- Ta6PtGa (space group Pm-3): r²SCAN g(EF) 1.20 per eV per atom
- Ti3TaC3 (space group Cmcm), +1.6% biaxial strain in the (010) plane, other dimensions held: PET-MAD-S 1.6 (machine-learned potential) E_strain 8.620 meV per atom, half-trace of the in-plane stress tensor (compression negative) 7.199 GPa
- Cs2CrCl4 (space group I4/mmm): r2SCAN+U+rVV10 occupation n_5p per Cs atom 6.0, Cs 5p-band center vs. EF (occupied states) -9.20 eV, occupation n_3d per Cr atom 4.6, Cr 3d-band center vs. EF (occupied states) -2.91 eV, occupation n_3p per Cl atom 5.7, Cl 3p-band center vs. EF (occupied states) -4.42 eV
- NbPrO4 (space group C2/c), temperature: 600 K: r²SCAN median phonon MFP for thermal transport 3.5 nm, median vg of heat-carrying phonons 2.9 km/s, median relaxation time of heat-carrying phonons 1.3 ps
- PdC10N2H10Cl6 (space group P-1): r2SCAN+rVV10 G 4.4 GPa, Young's modulus (Y) 11.9 GPa, Poisson's ratio 0.36, crystallographic density Dx 2.05 g cm⁻³, bulk modulus (K) 12.0 GPa, A^U 8.8
- Ta5CrMn4 (space group P4/mmm): r²SCAN ε2^inter(0.5 eV) 13, ε2^inter(0.75 eV) 18, ε2^inter(1 eV) 20, ε2^inter(1.25 eV) 22, ε2^inter(1.5 eV) 25, ε2^inter(2 eV) 31
- Ca6ON2F3 (space group C2/m): r²SCAN number of interstitial electrons per formula unit 0.29
- CeTe4Br6 (space group C2/m): HSE06 computed energy band gap 1.21 eV
- ZrBiSrCs3Te3 (space group P-1): HSE06 computed minimum direct band gap 1.91 eV
- Mn2Sr2O5 (space group Pbam): r2SCAN+U strontium phonon band centre 143 cm⁻¹, manganese phonon band centre 293 cm⁻¹, oxygen phonon band centre 388 cm⁻¹
- La8IrCu2 (space group C2/m): r²SCAN energy above the ground-state hull 44 meV per atom, E_coh per atom 4.43 eV atom⁻¹, crystallographic density Dx 6.69 g cm⁻³, energy of formation including the spin-orbit interaction -0.206 eV atom⁻¹
- Ti2RhNiSb2 (space group R3m): r²SCAN unit cell dimension a 4.240 Å, c 20.97 Å
- BeSe (space group P42/mnm): r2SCAN0 computed energy band gap 4.72 eV; vs experiment: BeSe (F-43m): band gap 4.0 eV
- Na2S2O7 (space group P-1), electrons: HSE06 + spin-orbit coupling maximum power factor per unit relaxation time (PF/τ) at 300 K 3.1 ×10¹⁰ W/(m K² s), maximum power factor per unit relaxation time (PF/τ) at 600 K 8.6 ×10¹⁰ W/(m K² s), maximum power factor per unit relaxation time (PF/τ) at 900 K 16 ×10¹⁰ W/(m K² s)
- Sn3O4 (space group Pbam), holes: HSE06 + spin-orbit coupling thermopower at 300 K for a doping level of 1e+18 cm⁻³ 534 uV/K, thermopower at 300 K for a doping level of 1e+19 cm⁻³ 338 uV/K, thermopower at 300 K for a doping level of 1e+20 cm⁻³ 157 uV/K, thermopower at 300 K for a doping level of 1e+21 cm⁻³ 44 uV/K
- Ti2Tb2O5S2 (space group I4/mmm), F replacing O, at (0, 0.5, 0.1), Wyckoff 8g, synthesis conditions most conducive to this defect: r2SCAN with HSE06 band edges (remark: further charges may be stable) formation energy (charge +1, Fermi level at VBM) -1.10 eV
- GeTa2O6 (space group Cc), As replacing Ge, in the growth limit that most favours this defect: r2SCAN with HSE06 band edges energy of defect formation with the Fermi level at the gap centre 0.77 eV
- Zn2Sc2O5 (space group R3m): r²SCAN compression modulus 161 GPa
- SrAg2SiS4 (space group I222), P on Si's site, in the growth that favours it most: r2SCAN with HSE06 band edges (remark: further charges may be stable) formation energy (charge +1, Fermi level at VBM) 0.54 eV, formation energy (charge -1, Fermi level at VBM) 2.41 eV
- V2Pd3S8 (space group P-3m1): HSE06 + spin-orbit coupling Seebeck coefficient α at 900 K without doping -166 uV/K
- Ag5Pd3 (space group Cmmm): r²SCAN minimum palladium–silver bond distance d_min 2.81 Å, smallest silver–silver separation d_min 2.83 Å
- 2H-TaS2 (space group P63/mmc): r2SCAN+rVV10 compression modulus 54 GPa
- Zr2Pd2GaBi (space group I-42d): r²SCAN rms displacement of Zr along c at 298 K 0.070 Å, √⟨u_⊥c²⟩ of Zr at 298 K 0.072 Å, rms displacement of Pd along c at 298 K 0.075 Å, √⟨u_⊥c²⟩ of Pd at 298 K 0.075 Å, rms displacement of Ga along c at 298 K 0.078 Å, √⟨u_⊥c²⟩ of Ga at 298 K 0.082 Å
- ScMg3W6Si8 (space group P1): PBEsol mean atomic volume 15.2 A^3/atom